Within DFT (PBEsol), Al1 Ga2 In1 N10 Sc6 (space group Amm2) is found to have a unit cell volume of 432.6 Å³ and a number of formula units Z of 2. Within MACE-MPA-0+D3(BJ) (machine-learned potential), S (space group C2) (remark: doubtful: it relaxed to a cell whose proportions differ from the given one's by over 8%) is found to have a unit cell volume (6 atoms) of 162.2 Å³. Al1 Ga1 (space group P-6m2) was studied in DFT (PBEsol), where its unit cell volume equals 33.78 Å³ and its number of formula units Z equals 1. Al3 In2 P1 Sb4 (space group R3m) was studied in PW91, where its unit cell volume (hexagonal axes) equals 926.2 Å³ and its number of formula units Z equals 3. Ag4TeSeS6 (space group P1) was studied in PET-MAD-S 1.6 (machine-learned potential), where its unit cell volume equals 280.9 Å³ and its number of atoms in the cell equals 12. O7 Sr2 Ta2 (space group Cmc2_1) was studied in r2SCAN meta-GGA, where its unit cell volume equals 619.5 Å³ and its number of atoms in the cell equals 44. Within PET-OMat-S (machine-learned potential), Cu (space group Fm-3m) is found to have a unit cell volume (4 atoms) of 47.13 Å³. Within PET-OMat-S (machine-learned potential), Pd2 Ti5 (space group I4/mmm) is found to have a unit cell volume of 231.8 Å³, a number of formula units Z of 2 and a volume per atom of 16.56 Å³. TaNiBe2B2 (space group Cmmm) was studied in r2SCAN meta-GGA, where its unit cell volume (12 atoms) equals 106.0 Å³ and its volume per atom equals 8.830 Å³. Within rVV10, Hf1 Se4 Te2 W2 (space group P3m1) is found to have a unit cell volume (Z = 1) of 217.4 Å³. Ag (space group Im-3m) was studied in r2SCAN meta-GGA, where its unit cell volume equals 34.89 Å³ and its number of atoms in the cell equals 2. Within DFT (PBE), TiTaAl2 (space group P4/mmm) is found to have a unit cell volume (Z = 1) of 66.21 Å³.